{"compound": "Ca2Ir2Sn", "space_group": "C2/c", "method": "DFT-r2SCAN", "ρ × λ (worst axis) [×10⁻¹⁶ Ω m²]": 130}
{"compound": "tetragonal NbIr (100)/indium monoselenide (0001) [P-6m2] interface", "method": "r²SCAN+rVV10 with HSE06 band edges", "remark": "this method failed a lab check: a barrier's change between two metals on one substrate", "electron injection barrier [eV]": 0.529, "hole injection barrier [eV]": 0.572}
{"compound": "In5Ag2La4", "space_group": "No. 10", "method": "DFT-r2SCAN", "magnetic moment [μB per atom]": 0.06}
{"compound": "Ag5Cu", "space_group": "No. 123", "method": "DFT-r2SCAN", "shortest Cu–Ag distance [Å]": 2.69, "nearest-neighbour Ag–Ag distance [Å]": 2.87}
{"compound": "Al3GaAu4Ca2", "space_group": "No. 115", "method": "DFT-r2SCAN", "number of 3p electrons per aluminum atom in filled states": 2.5, "centroid of the occupied Al 3p PDOS (E_F = 0) [eV]": -3.20}
{"compound": "Pt3Pd4", "space_group": "No. 12", "method": "DFT-r2SCAN", "D(E_F) with spin-orbit interaction [per eV per atom]": 1.25}
{"compound": "Y3Pd12Al", "space_group": "P4/mmm", "method": "DFT-r2SCAN", "avg. Bader charge (Y) [e]": 1.73, "avg. Bader charge (Pd) [e]": -0.57, "avg. Bader charge (Al) [e]": 1.68}
{"compound": "orthorhombic LuFeO3", "space_group": "Pnma", "observed": "saturation moment per atom 0.0108 μB (orthoferrite, in a saturating field, weak ferromagnetic moment of canted antiferromagnet)", "method": "LAK", "remark": "in its own antiferromagnetic order", "magnetic moment [μB per atom]": 0.00}
{"compound": "MgHf", "space_group": "R-3m", "method": "DFT-r2SCAN", "principal EFG component V_zz at the Mg site [×10²¹ V/m²]": -1.38, "η_Q(Mg)": 0.00, "unsigned quadrupole coupling constant (QCC) of Mg [MHz]": 6.64, "Mg NQR frequency ν_NQR (highest line) [MHz]": 1.99, "principal EFG component V_zz at the Hf site [×10²¹ V/m²]": 18.0, "η_Q(Hf)": 0.00}
{"compound": "ordered Mg0.4Hg0.6Te", "space_group": "No. 119", "system": "+1.6% (001) biaxial strain", "method": "DFT-HSE06", "volume per atom [Å³ per atom]": 35.0}
{"compound": "GdAtCl2", "space_group": "No. 12", "method": "r²SCAN+rVV10", "shortest Gd–Cl distance [Å]": 2.67, "shortest Gd–At distance [Å]": 3.14}
{"compound": "In5AgS8", "space_group": "No. 216", "method": "TASK", "calculated energy difference ΔE_g between the smallest direct and fundamental band gaps in TASK [eV]": 0.03}
{"compound": "YPoBr", "space_group": "No. 59", "method": "r²SCAN+rVV10 shifted to the HSE06 gap", "index of refraction along a at a wavelength of 589 nm": 2.88, "refractive index n_b at 589 nm": 3.26, "n_c(589 nm)": 2.51}
{"compound": "In0.25Ga0.75N/gallium nitride, strained to ZnO (0001)", "method": "HSE06 with spin–orbit coupling", "electron barrier from the first layer into the second layer [eV]": 0.573, "calculated band gap E_g of the first layer [eV]": 2.291, "calculated band gap E_g of the second layer [eV]": 3.036}
{"compound": "ZnTh2BaP4", "space_group": "No. 63", "method": "r²SCAN+rVV10", "calculated spin-orbit-corrected direct band-gap energy [eV]": 0.57}
{"compound": "AuCr2S4", "space_group": "Fd-3m", "method": "DFT-r2SCAN", "D(E_F) with spin-orbit interaction [per eV per atom]": 0.37}